- RuPd3 in Pm-3m: PBEsol cell volume V 56.81 Å³, number of atoms in the cell 4
- ScMgAl$_{2}$ in P4/mmm: r²SCAN+rVV10 unit cell volume 74.08 Å³, number of atoms in the cell 4
- LiNbO3-type zinc metagermanate: HSE06 unit-cell volume (hexagonal axes, Z = 6) 283.9 Å³, volume per atom 9.465 Å³
- Co$_{3}$RuSi$_{8}$ in Pm$\bar{3}$m: GFN1-xTB (tight binding) cell volume V 172.9 Å³, number of atoms in the cell 12
- Mn$_{4}$Nb$_{2}$O$_{9}$ in P$\bar{3}$c1: RPBE conventional cell volume (Z = 2) 363.6 Å³, volume per atom 12.12 Å³
- Sr$_{3}$BiCuTi$_{3}$O$_{12}$ in Cc: r2SCAN volume of the conventional unit cell (80 atoms) 955.2 Å³, volume per atom 11.94 Å³
- LuCo$_{2}$Ga$_{2}$ in I4/mmm: r2SCAN volume of the conventional unit cell 153.8 Å³, number of formula units Z 2, volume per atom 15.38 Å³
- Cd2BiCl in P-6m2: PET-OMat-S (machine-learned potential) unit-cell volume 136.7 Å³, number of atoms in the cell 4, volume per atom 34.18 Å³